DFT results

PBEsol gives cubic Ba1 Pt4 Sm1 (space group F-43m, #216) a cell volume V (24 atoms) of 470.4 Å³.
r²SCAN+rVV10 gives monoclinic Mo1 Nb2 O7 (space group P2₁/c, #14) a cell volume V (40 atoms) of 469.6 Å³.